Calculated properties

Formula & Space group & Theory & Result \\
\hline
Ca$_3$Ag$_2$ & Immm & DFT-HSE06 & cell volume (10 atoms) 303.7 Å³; volume per atom 30.37 Å³ \\
LaFe$_2$AsN & Cmcm & PET-OMat-S (machine-learned potential) & cell volume (Z = 4) 294.1 Å³; volume per atom 14.71 Å³ \\